HSE06 with spin–orbit coupling run on Rh2ZnO4 (Fd-3m), holes finished: (S²σ/τ)_max at T = 300 K = 32 ×10¹⁰ W/(m K² s), (S²σ/τ)_max at T = 600 K = 50 ×10¹⁰ W/(m K² s), (S²σ/τ)_max at T = 900 K = 50 ×10¹⁰ W/(m K² s)
HSE06 with spin–orbit coupling run on MgZnS2 (Cm), holes finished: (S²σ/τ)_max at T = 300 K = 19 ×10¹⁰ W/(m K² s), (S²σ/τ)_max at T = 600 K = 49 ×10¹⁰ W/(m K² s), (S²σ/τ)_max at T = 900 K = 73 ×10¹⁰ W/(m K² s)
r²SCAN with spin–orbit coupling run on SrHfO3 (Imma), electrons finished: maximum power factor per unit relaxation time (PF/τ) for Seebeck magnitudes ≥ 100 μV/K at 300 K = 4.2 ×10¹⁰ W/(m K² s), maximum power factor per unit relaxation time (PF/τ) for Seebeck magnitudes ≥ 100 μV/K at 600 K = 18 ×10¹⁰ W/(m K² s)
r²SCAN with spin–orbit coupling run on AlGeTe (R-3m), electrons (remark: The undoped crystal's own electrons and holes change the coefficient by 10 μV/K or more up to 10¹⁸ per cm³ at 900 K, and the second set's often at heavier doping and lower temperature too. Those values hang on the gap, and on giving electrons and holes the same relaxation time. r2SCAN usually makes a gap too narrow. HSE06 gives these bands a gap of 1.19 eV) finished: (S²σ/τ)_max at T = 600 K = 33 ×10¹⁰ W/(m K² s), (S²σ/τ)_max at T = 900 K = 67 ×10¹⁰ W/(m K² s)
r²SCAN with spin–orbit coupling run on MgKP (P4/nmm), mobile electrons finished: maximum power factor per unit relaxation time (PF/τ) for Seebeck magnitudes ≥ 100 μV/K at 300 K = 2.0 ×10¹⁰ W/(m K² s), maximum power factor per unit relaxation time (PF/τ) for Seebeck magnitudes ≥ 100 μV/K at 600 K = 11 ×10¹⁰ W/(m K² s)
HSE06 with spin–orbit coupling run on BaAs2O6 (C2/c), holes finished: (S²σ/τ)_max at T = 300 K = 9.3 ×10¹⁰ W/(m K² s), (S²σ/τ)_max at T = 600 K = 17 ×10¹⁰ W/(m K² s), (S²σ/τ)_max at T = 900 K = 21 ×10¹⁰ W/(m K² s)
HSE06 with spin–orbit coupling run on ZnSb2 (P21/c), electrons finished: (S²σ/τ)_max at T = 300 K = 12 ×10¹⁰ W/(m K² s), (S²σ/τ)_max at T = 600 K = 30 ×10¹⁰ W/(m K² s), (S²σ/τ)_max at T = 900 K = 43 ×10¹⁰ W/(m K² s)
r²SCAN with spin–orbit coupling run on SnZnCu2SeS3 (P1), holes (remark: The undoped crystal's own electrons and holes change the coefficient by 10 μV/K or more up to 10¹⁹ per cm³ at 600 K and up to 10¹⁹ at 900 K, and the second set's often at heavier doping and lower temperature too. Those values, of which some even have their sign reversed, hang on the gap, and on giving electrons and holes the same relaxation time. r2SCAN usually makes a gap too narrow. HSE06 gives these bands a gap of 1.16 eV) finished: (S²σ/τ)_max at T = 300 K = 16 ×10¹⁰ W/(m K² s), (S²σ/τ)_max at T = 600 K = 44 ×10¹⁰ W/(m K² s), (S²σ/τ)_max at T = 900 K = 68 ×10¹⁰ W/(m K² s)
r²SCAN with spin–orbit coupling run on TiS5 (Cmcm), mobile electrons (remark: The undoped crystal's own electrons and holes change the coefficient by 10 μV/K or more up to 10¹⁹ per cm³ at 300 K, up to 10²⁰ at 600 K and up to 10²⁰ at 900 K, and the second set's often at heavier doping and lower temperature too. Those values hang on the gap, and on giving electrons and holes the same relaxation time. r2SCAN usually makes a gap too narrow. HSE06 gives these bands a gap of 0.06 eV) finished: maximum power factor per unit relaxation time (PF/τ) for Seebeck magnitudes ≥ 100 μV/K at 600 K = 21 ×10¹⁰ W/(m K² s), maximum power factor per unit relaxation time (PF/τ) for Seebeck magnitudes ≥ 100 μV/K at 900 K = 32 ×10¹⁰ W/(m K² s)
HSE06 with spin–orbit coupling run on Bi2Ge2Se5 (P-3m1), mobile electrons finished: (S²σ/τ)_max at T = 300 K = 4.0 ×10¹⁰ W/(m K² s)
HSE06 with spin–orbit coupling run on Pd3NiZrHf2As4 (Pm), holes finished: (S²σ/τ)_max at T = 300 K = 1.7 ×10¹⁰ W/(m K² s), (S²σ/τ)_max at T = 600 K = 3.1 ×10¹⁰ W/(m K² s), (S²σ/τ)_max at T = 900 K = 3.6 ×10¹⁰ W/(m K² s)
r²SCAN with spin–orbit coupling run on Ni2W(CN)8 (I4/mcm), electrons (remark: The undoped crystal's own electrons and holes change the coefficient by 10 μV/K or more up to 10¹⁸ per cm³ at 900 K, and the second set's often at heavier doping and lower temperature too. Those values hang on the gap, and on giving electrons and holes the same relaxation time. r2SCAN usually makes a gap too narrow) finished: (S²σ/τ)_max at T = 300 K = 4.0 ×10¹⁰ W/(m K² s)